| Formula | Symmetry | Case | Theory | Remark | Result | measured |
|---|---|---|---|---|---|---|
| palladium selenite | P2$_{1}$/m | holes in the valence band | HSE06 + spin-orbit coupling | - | thermoelectric power (TEP) at 600 K with doping of 1e+18 per cubic centimetre 709 μV K⁻¹; thermoelectric power (TEP) at 600 K with doping of 1e+19 per cubic centimetre 511 μV K⁻¹; thermoelectric power (TEP) at 600 K with doping of 1e+20 per cubic centimetre 315 μV K⁻¹; thermoelectric power (TEP) at 600 K with doping of 1e+21 per cubic centimetre 137 μV K⁻¹ | - |
| MgRh$_{2}$Ga$_{4}$ | P4$_{2}$/mnm | - | DFT-r2SCAN | - | ρ × λ (worst axis) 19.2 ×10⁻¹⁶ Ω m² | - |
| tetragonal MgSiAs$_{2}$ (101) with a cubic SrF$_{2}$ (110) overlayer | - | - | r2SCAN+rVV10 | - | interface separation energy 0.82 J m-2; shortest interatomic distance across the interface 1.88 Å; interface dipole barrier -1.59 eV | - |
| Rb$_{3}$Ba$_{2}$UO$_{6}$ | C2/m | - | r2SCAN+U | - | DOS effective mass m$_{d}$* of the conduction band 3.4 mₑ; N$_{c}$ at 300 K 1.6e+20 cm^-3; energy of the next same-spin conduction band above the lowest conduction band 0.15 eV; E$_{CBM}$(opposite spin) − E$_{CBM}$ 0.01 eV; valence band DOS mass 18 mₑ; effective DOS N$_{v}$ (T = 300 K) 1.9e+21 cm^-3 | - |
| rock-salt europium telluride | - | - | PBE0 | - | Debye temp. 189 K | Debye temperature = 140 K (calorimetric, specific heat) |
| (010) Ag$_{2}$SbS$_{3}$ surface | Imm2 | slab thickness = 11.8 Å | DFT-r2SCAN | doubtful: the cells may differ in a second way, such as a distortion that only some of them made, so their differences needn't come from the stated change | specific surface energy 0.27 J m-2 | - |
| Mg$_{4}$Rh$_{3}$Au | R$\bar{3}$m | - | DFT-r2SCAN | - | optical dielectric constant (real part, 633 nm) -9.3; imaginary part of the dielectric function at 633 nm 19 | - |
| Li$_{4}$Si$_{2}$H | Cmmm | - | DFT-r2SCAN | - | distance between the nearest lithium and hydrogen atoms 1.87 Å; minimum Si–Si interatomic distance 2.39 Å | - |
| WNiP$_{2}$ | P6$_{3}$/mmc | - | DFT-r2SCAN | - | square root of the per-axis mean-square displacement (MSD) of W at 0 K 0.027 Å; square root of the per-axis mean-square displacement (MSD) of Ni at 0 K 0.041 Å; square root of the per-axis mean-square displacement (MSD) of P at 0 K 0.042 Å | - |
| Ba$_{2}$ScInS$_{5}$ | Cmc2$_{1}$ | - | r2SCAN and r2SCAN+rVV10 | signs depend on the cell's orientation | electronic contribution to the electro-optic coefficient r13 1.12 pm/V; electronic contribution to the electro-optic coefficient r51 1.21 pm/V; electronic contribution to the electro-optic coefficient r42 -0.27 pm/V; electronic contribution to the electro-optic coefficient r23 -0.26 pm/V; electronic contribution to the electro-optic coefficient r33 -0.41 pm/V | - |
| Li$_{2}$CoGeO$_{4}$ | Pc | - | r2SCAN+U | - | formation energy -1.99 eV per atom | - |
| LaAsTe | Pnma | conduction electrons | HSE06 + spin-orbit coupling | - | highest power factor normalised by the relaxation time at 300 K with a Seebeck coefficient of magnitude no less than 100 microvolts per K 3.6 ×10¹⁰ W/(m K² s); highest power factor normalised by the relaxation time at 600 K with a Seebeck coefficient of magnitude no less than 100 microvolts per K 16 ×10¹⁰ W/(m K² s) | - |
| Li$_{2}$SrGeS$_{4}$ | I$\bar{4}$2m | interstitial H ($\mathrm{H_{i}}$), Δμ at the growth limit of lowest defect ΔH$_{f}$ | r2SCAN with HSE06 band edges | - | formation energy at the VBM for charge state +1 0.14 eV; formation energy at the VBM for charge state -1 4.44 eV | - |
| CaAgZnSi2 | F222 | F222 order | SevenNet-l3i5 (machine-learned potential) | - | transverse wave speed c$_{T}$ in a polycrystalline solid 2.365 km s⁻¹; Debye temperature Θ$_{D}$ from the average sound velocity 297.6 K | - |
| rubidium tellurate | I4/mmm | - | DFT-PBEsol | - | formation energy -1.45 eV per atom | - |
| ordered K$_{0.25}$Rb$_{0.75}$ClF | Amm2 | - | r2SCAN+rVV10 | - | average electron effective mass 1.70 mₑ | - |